Calculated properties

r2SCAN+rVV10 gives WOCl4 (I4) a total magnetic moment per atom of 0.00 μB per atom.
DFT (r2SCAN) predicts that NbOCl2 (niobium oxydichloride) (C2/c, no. 15) has a total magnetic moment per atom of 0.00 μB per atom.